When HgFr2Se2 in Pbam is calculated with r²SCAN+rVV10, the unit cell volume (10 atoms) is 419.1 Å³. We ran r²SCAN+rVV10 on Tl3SbSe3 in P213 and found that its unit cell volume is 843.9 Å³, its number of atoms in the cell is 28 and its volume per atom is 30.14 Å³. When In3Lu in Pm-3m is calculated with WC, the unit cell volume is 93.05 Å³ and the number of atoms in the cell is 4. When Hf3N4 in C2/m is calculated with LDA, the unit cell volume is 177.2 Å³ and the number of atoms in the cell is 14. When PdZrB in Pnma is calculated with r2SCAN, the unit cell volume is 168.0 Å³, the number of atoms in the cell is 12 and the volume per atom is 14.00 Å³. We ran LDA on lead tetrafluoride in I4/mmm and found that its unit cell volume is 134.6 Å³ and its number of formula units Z is 2. We ran MACE-MPA-0 (machine-learned potential) on NaBaCeNbO6 in F-43m and found that its unit cell volume is 619.8 Å³ and its number of atoms in the cell is 40. When SbTe2Se6 in C2/m is calculated with r²SCAN+rVV10, the unit cell volume (Z = 2) is 492.7 Å³ and the volume per atom is 27.37 Å³. We ran PBE+D3(BJ) on W3NbS4Se4 in P-6m2 and found that its unit cell volume is 226.2 Å³ and its number of atoms in the cell is 12. We ran MACE-MPA-0 (machine-learned potential) on Cd2AsCl in P3m1 and found that its unit cell volume is 127.6 Å³ and its number of atoms in the cell is 4. We ran r2SCAN on LaSO in Cmce and found that its unit cell volume (24 atoms) is 467.9 Å³. When indium sulfide in R-3 is calculated with LDA, the unit cell volume (hexagonal axes) is 665.1 Å³, the number of atoms in the cell is 30 and the volume per atom is 22.17 Å³. We ran r²SCAN+rVV10 on AlInSe2 in I4/mcm and found that its unit cell volume is 401.3 Å³ and its number of atoms in the cell is 16. When Cu2TeS3 in Cc is calculated with r2SCAN, the unit cell volume is 483.8 Å³ and the number of formula units Z is 4. We ran PET-OMat-S (machine-learned potential) on BeGeN2 in I-42d and found that its unit cell volume is 150.7 Å³ and its number of atoms in the cell is 16. When BiGeSe4 in P63/mmc is calculated with r²SCAN+rVV10, the unit cell volume (Z = 2) is 303.8 Å³. When Bi4InAg3Ba2 in P-4m2 is calculated with r²SCAN+rVV10, the unit cell volume is 301.6 Å³ and the number of formula units Z is 1. We ran r2SCAN on CuGe2N3 in Cmc21 and found that its unit cell volume is 270.0 Å³ and its number of atoms in the cell is 24. We ran vdW-DF2 on As2I2F11 in C2 and found that its unit cell volume is 533.1 Å³, its number of atoms in the cell is 30 and its volume per atom is 17.77 Å³. When Sn2BaCaO6 in P4/mmm is calculated with rigid-ion Morse (force field), the unit cell volume is 134.8 Å³ and the number of formula units Z is 1. We ran r2SCAN on Nb4TiS4 in I4/m and found that its unit cell volume (18 atoms) is 307.1 Å³ and its volume per atom is 17.06 Å³. When WSTe in R3m is calculated with r²SCAN+D3(BJ), the unit cell volume (hexagonal axes, 18 atoms) is 388.2 Å³. When Re2MoK2As3 in Amm2 is calculated with PBE, the unit cell volume (32 atoms) is 795.5 Å³. We ran LAK on PtTiSi2 in Pmn21 and found that its unit cell volume (Z = 2) is 124.7 Å³ and its volume per atom is 15.59 Å³.